r²SCAN+U run on SrSnVO5 (C2/c, No. 15) finished: mean Bader charge (Sr) = 1.66 e, mean Bader charge (Sn) = 2.59 e, mean Bader charge (V) = 2.11 e, mean Bader charge (O) = -1.27 e
DFT-r2SCAN run on La4Mg5Sn6 (Cmc2_1, No. 36) finished: mean Bader charge (La) = 1.44 e, mean Bader charge (Mg) = 1.46 e, mean Bader charge (Sn) = -2.17 e
DFT-r2SCAN run on KNiUS3 (Cmcm, No. 63) finished: mean Bader charge (K) = 0.84 e, mean Bader charge (Ni) = 0.40 e, mean Bader charge (U) = 2.03 e, mean Bader charge (S) = -1.09 e
r²SCAN+rVV10 run on C20H40N4P2 (P-1, No. 2) finished: mean Bader charge (C) = 0.13 e, mean Bader charge (H) = 0.01 e, mean Bader charge (P) = 1.36 e, mean Bader charge (N) = -1.46 e